Calculated properties

| Formula | Functional | Remark | Result |
|---|---|---|---|
| cubic Al(111)/cubic Ca$_3$BiN(110) stack, lattice match 2 | r²SCAN+rVV10 | this method failed a lab check: work of separation | work of separation 0.771 J/m² |
| tetragonal RuO$_2$(100)/monoclinic BaBiO$_3$(111) stack | r²SCAN+rVV10 | this method failed a lab check: work of separation | work of separation 1.53 J/m² |
| cubic ZrRu(110)/orthorhombic LaLuO$_3$(100) stack | r²SCAN+rVV10 | this method failed a lab check: work of separation | work of separation 2.22 J/m² |
| monoclinic YNbO$_4$(22$\bar{1}$)/monoclinic SrGeO$_3$(10$\bar{1}$) stack | r²SCAN+rVV10 | - | work of separation 1.12 J/m²; shortest distance across 2.00 Å; interface dipole 0.53 eV |